DFT results

Compound  Symmetry  Functional  Result
Fe₃Co₂  I4/mmm, tetragonal  DFT (r2SCAN)  mass density 8.25 g/cc; E_hull (compound itself excluded from the hull) 4 meV per atom; energy of cohesion 4.88 eV atom⁻¹; DOS at EF 0.34 per eV per atom
Y₃Ge  Cmcm, orthorhombic  DFT (r2SCAN)  mass density 4.92 g/cc; E_hull (compound itself excluded from the hull) 31 meV per atom; energy of cohesion 4.65 eV atom⁻¹; DOS at EF 0.52 per eV per atom
Ta3Fe2SiC3  P4/mmm  DFT (r2SCAN)  mass density 11.63 g/cc; E_hull (compound itself excluded from the hull) 53 meV per atom; energy of cohesion 7.23 eV atom⁻¹; DOS at EF 0.23 per eV per atom
SrRh4P12  Im-3  DFT (PBE)  mass density 5.37 g/cc; energy of cohesion 4.55 eV atom⁻¹; DOS at EF 0.44 per eV per atom